* Ba4CaSb3O12 (Im-3m, No. 229): r²SCAN volume 15 Å³/atom
* ordered Cd0.8Zn0.2Te (I-4m2, No. 119): PBEsol hole mass (harmonic mean over directions) 0.148 m_e, shear modulus (Hill average) 15.50 GPa, Young's modulus (Hill average) 41.50 GPa, elastic constant C11 67.54 GPa, elastic constant C12 24.38 GPa